DFT results

Formula  Space group  Functional  Result
tetragonal In3ZnNi12  P4/mmm  r²SCAN  smallest nickel–nickel separation d_min 2.47 angstrom; d_NN(Ni–Zn) 2.47 angstrom; d_NN(Ni–In) 2.60 angstrom
Rb2GdScS4  P-3m1  r2SCAN+rVV10  d_NN(Sc–S) 2.65 angstrom; d_NN(Gd–S) 2.76 angstrom; d_NN(Rb–S) 3.27 angstrom
tetragonal AuNi9Fe2  P4/mmm  r²SCAN  d_NN(Fe–Ni) 2.45 angstrom; smallest nickel–nickel separation d_min 2.46 angstrom; d_NN(Ni–Au) 2.52 angstrom
Na5GaPb2  P21/m  r²SCAN  d_NN(Ga–Pb) 2.59 angstrom; d_NN(Na–Pb) 3.08 angstrom